1. BaTi10S16 (P-1): r²SCAN cell volume V 524.6 Å³, number of formula units Z 1
2. LaW2SiGeC (P4mm): rev-vdW-DF2 cell volume V 100.8 Å³, number of formula units Z 1
3. AgAlTe2 (P-4m2): LAK cell volume V 129.8 Å³, number of formula units Z 1
4. RbAg2PS4 (I-42m): r²SCAN+rVV10 cell volume V (Z = 2) 364.2 Å³
5. CaCo2O4 (I41/a): r²SCAN+U+rVV10 cell volume V 305.5 Å³, number of formula units Z 4
6. ScGa(BO3)2 (R-3): r²SCAN cell volume V (hexagonal axes, 30 atoms) 278.4 Å³, volume per atom 9.280 Å³
7. Au2Al3Zn (Pn-3m): rSCAN cell volume V (Z = 2) 217.6 Å³, volume per atom 18.13 Å³
8. MgHg4Te5 (R3m): r²SCAN+rVV10 cell volume V (hexagonal axes) 1035 Å³, number of atoms in the cell 30
9. CdSe (Cmc21): LDA cell volume V 215.9 Å³, number of formula units Z 4
10. In4AsP2Sb (P-42m): LAK cell volume V (8 atoms) 239.8 Å³
11. K2S (Fm-3m): PBEsol cell volume V 390.5 Å³, number of atoms in the cell 12, volume per atom 32.54 Å³
12. InGaSb2 (R3m): HSE06 cell volume V (hexagonal axes, 24 atoms) 768.1 Å³
13. Be6BC2 (Immm): r²SCAN cell volume V (18 atoms) 128.0 Å³, volume per atom 7.110 Å³
14. Sc2Zr2O7 (C2/m): SevenNet-0 (machine-learned potential) cell volume V 334.5 Å³, number of formula units Z 2
15. Ag3TaSb2O9 (P-3m1): MACE-MPA-0+D3(BJ) (machine-learned potential) cell volume V (15 atoms) 188.6 Å³
16. Fe20Pd3As6 (Fm-3m): PBE cell volume V (Z = 4) 1549 Å³
17. LaAuOS (Cmme): r²SCAN cell volume V (Z = 4) 311.8 Å³
18. Co2B (I4/mcm): r²SCAN cell volume V (Z = 4) 103.6 Å³, volume per atom 8.630 Å³
19. ScF3 (Pm-3m): optB86b-vdW cell volume V (4 atoms) 65.92 Å³
20. Te2O2I7Br (P1): rVV10 cell volume V 453.1 Å³, number of formula units Z 1
21. LiSbPo2 (C2/c): r²SCAN+rVV10 cell volume V (16 atoms) 492.6 Å³
22. In2Ga5P7 (R3m): PBEsol cell volume V (hexagonal axes) 905.6 Å³, number of formula units Z 3
23. CdZn3O4 (R-3m): r²SCAN cell volume V (hexagonal axes) 254.1 Å³, number of formula units Z 3
24. YNiC2 (Amm2): r²SCAN+rVV10 cell volume V 96.08 Å³, number of formula units Z 2, volume per atom 12.01 Å³
25. MnFeCd (Pnma): SevenNet-l3i5 (machine-learned potential) cell volume V 187.5 Å³, number of formula units Z 4
26. LiTlI2 (Cmcm): r²SCAN cell volume V 595.9 Å³, number of atoms in the cell 16
27. SbNH3Cl5 (P1): r²SCAN+D4 cell volume V 218.1 Å³, number of atoms in the cell 10, volume per atom 21.81 Å³
28. La3LuSe6 (Pnnm): BLYP cell volume V 1170 Å³, number of formula units Z 4
29. Heusler TiFe2Sn (Fm-3m): HSEsol cell volume V 206.6 Å³, number of formula units Z 4
30. RhCu7 (Fm-3m): GFN1-xTB (tight binding) cell volume V (32 atoms) 440.1 Å³
31. β-Co: SCAN cell volume V (4 atoms) 42.76 Å³
32. RbK3I4 (Pm-3m): PET-OMAD-S (machine-learned potential) cell volume V (8 atoms) 355.5 Å³